C15 ZrMo2 [Fd-3m]
functional: EAM (force field)
cell volume: 434.1 Å³
number of formula units Z: 8
volume per atom: 18.09 Å³

CaZrO3 (calcium zirconate) [#38]
functional: AM05
cell volume (Z = 2): 141.1 Å³

Fe2CoPt2Ni [#99]
functional: DFT-HSE06
remark: doubtful: the cell isn't fully relaxed
cell volume (Z = 1): 80.24 Å³

MnAu7 [I4/mmm]
functional: DFT-r2SCAN
cell volume: 277.6 Å³
number of atoms in the cell: 16
volume per atom: 17.35 Å³

BaNiSe3 [#194]
functional: DFT-r2SCAN
cell volume: 247.8 Å³
number of atoms in the cell: 10

Cs3As4P3 [R3]
functional: r²SCAN+rVV10
cell volume (hexagonal axes): 1118 Å³
number of atoms in the cell: 30
volume per atom: 37.25 Å³

Cs2Mg2Si2O7 [#162]
functional: TM
cell volume: 167.0 Å³
number of atoms in the cell: 13

Ca3AlSb3 [Cmce]
functional: r²SCAN+rVV10
cell volume: 1690 Å³
number of formula units Z: 8

WZ indium phosphide
functional: DFT-r2SCAN
cell volume: 102.9 Å³
number of formula units Z: 2

Ni2GaS3 [#62]
functional: DFT-r2SCAN
cell volume (Z = 4): 424.8 Å³
volume per atom: 17.70 Å³

Cu9Mg4Cd2Sb3O18 [C2/m]
functional: r²SCAN+rVV10
cell volume: 896.4 Å³
number of formula units Z: 2

ZrP2 (zirconium diphosphide) [#62]
functional: MACE-MPA-0 (machine-learned potential)
cell volume (12 atoms): 194.7 Å³
volume per atom: 16.23 Å³